DFT results

r²SCAN run on Fe3Ni2B4 [Immm] finished: magnetic moment per formula unit = 0.00 μB
r²SCAN run on Mn2FePd9 [P-3m1] (remark: another spin order may be lower) finished: magnetic moment per formula unit = 14.36 μB